half-Heusler YPdSb
functional: the relaxation of a second structure type (r²SCAN)
computed change of the functional's gap to the PbFCl-type form: -0.29 eV
change of volume to the PbFCl-type form: -4.0 %